Simulation summary

With r2SCAN, we obtain for the iron cobalt nickel silicide Fe$_{6}$CoNi$_{2}$Si$_{3}$ in Imm2 (remark: another spin order may be lower) a total spin moment per formula unit of 16.79 μB.